| crystal | symmetry | method | result |
|---|---|---|---|
| ScRhCuZn | I$\bar{4}$m2 | DFT-r2SCAN | E_above_hull 98 meV atom⁻¹; cohesive energy per atom 4.22 eV atom⁻¹; density of states at the Fermi level 0.40 per eV per atom; band value of the electronic specific heat coefficient 3.80 mJ/(mol K²); density ρ 7.85 g/cm^3 |
| Cs$_{2}$CaCdF$_{6}$ | Fm$\bar{3}$m | r2SCAN, quasi-harmonic to first order, at constant pressure, with the electrons' part, if any | heat capacity at constant pressure at room temperature (r2SCAN) 234 J/(mol K) |
| La$_{2}$Pd$_{2}$Ga$_{3}$ | C2/m | DFT-r2SCAN | E_above_hull 83 meV atom⁻¹; cohesive energy per atom 4.30 eV atom⁻¹; density of states at the Fermi level 0.48 per eV per atom; band value of the electronic specific heat coefficient 7.98 mJ/(mol K²); density ρ 7.98 g/cm^3 |
| MAX-phase Ti$_{2}$GaC | - | r2SCAN, quasi-harmonic to first order, at constant pressure, with the electrons' part, if any | heat capacity at constant pressure at room temperature (r2SCAN) 81.2 J/(mol K) |